r2SCAN+rVV10 with HSE06 band edges gives V(Ba) in PtBaCl6 in #15 a zero phonon line (electron capture at charge -1) of 1.39 eV, a relaxation energy (electron capture at charge -1) of 0.42 eV, a mean phonon energy (electron capture at charge -1) of 19 meV, a lower bound on the Huang Rhys factor (electron capture at charge -1) of 22.3, a classical barrier to nonradiative capture (electron capture at charge -1) of 0.57 eV and an emission peak if radiative (electron capture at charge -1) of 0.97 eV.

r2SCAN with HSE06 band edges gives La(Sr) in monoclinic WCaSr2O6 (remark: further charges may be stable) a zero phonon line (hole capture at charge 0) of 3.87 eV, a relaxation energy (hole capture at charge 0) of 0.92 eV, a mean phonon energy (hole capture at charge 0) of 77 meV, a lower bound on the Huang Rhys factor (hole capture at charge 0) of 11.9, a classical barrier to nonradiative capture (hole capture at charge 0) of 2.35 eV and an emission peak if radiative (hole capture at charge 0) of 2.94 eV.

r2SCAN+rVV10 with HSE06 band edges gives Se vacancy in Sb4Se3S3 in P21/m (site 2e at 0.82 0.25 0.71) (remark: further charges may be stable) a zero phonon line (electron capture at charge +1) of 0.80 eV, a relaxation energy (electron capture at charge +1) of 0.75 eV, a mean phonon energy (electron capture at charge +1) of 11 meV, a lower bound on the Huang Rhys factor (electron capture at charge +1) of 70.1 and a classical barrier to nonradiative capture (electron capture at charge +1) of 0.00 eV.

r2SCAN with HSE06 band edges predicts that Tb(Zn) in Zn2GeSiP4 in #82 (site 2c at 0 0.5 0.25) has a zero phonon line (hole capture at charge 0) of 1.70 eV, a relaxation energy (hole capture at charge 0) of 0.08 eV, an emission peak if radiative (hole capture at charge 0) of 1.62 eV and an emission width at 300 K (hole capture at charge 0) of 0.15 eV.